Calculated properties

- Fe9Ir3B4 in Pm, #6: PBE unit-cell volume (16 atoms) 168.2 Å³
- Mg3Y4Ag in P4/mmm, #123: PET-MAD-S 1.6 (machine-learned potential) volume of the conventional unit cell 213.3 Å³, number of formula units Z 1
- GaInO3 in R-3, #148: r²SCAN+D3(BJ) cell volume V (hexagonal axes) 331.3 Å³, number of formula units Z 6
- La2Ru2Zn in C2/c, #15: r2SCAN cell volume (20 atoms) 434.4 Å³
- CsAgF3 in I4/mcm, #140: r2SCAN cell volume (20 atoms) 357.4 Å³
- NbTi3C2N2 in I4/mmm, #139: r2SCAN unit cell volume (Z = 2) 161.8 Å³
- ScTiCu4GeAl in P4/mmm: rMS-RPBEl unit cell volume (Z = 1) 112.6 Å³
- Mg4As2Te in P63/mmc: r2SCAN unit cell volume 317.2 Å³, number of formula units Z 2, volume per atom 22.66 Å³